CuAgBr2 (P4/mmm) by HSEsol -> calculated electronic band gap 1.6 eV
Li3Ag9Au4Te8 (C2) by DFT-HSE06 -> calculated electronic band gap 0.7 eV
SiOS (R-3) by DFT-HSE06 -> calculated electronic band gap 5.7 eV
wurtzite mercury sulfide by DFT-HSE06 -> calculated electronic band gap 0.5 eV [observed: HgS (red HgS, P3121): band gap 2.1 eV]
Na2LaBiTe4 (P2/m) by HSE06+D3 -> calculated electronic band gap 1.8 eV
TiRh (Cmcm) by DFT-r2SCAN -> calculated electronic band gap 0.0 eV [observed: TiRh (phase not stated): band gap 0 eV (a metal, no gap)]
BaCu2S2 (I4/mmm), +1.5% biaxial strain in the (001) plane by PBE+D4 -> calculated electronic band gap 0.3 eV [observed: unstrained BaCu2S2 (α, Pnma): band gap 2.3 eV]
HfZrNbSe6 (P3m1) by PBE+D3(BJ) -> calculated electronic band gap 0.0 eV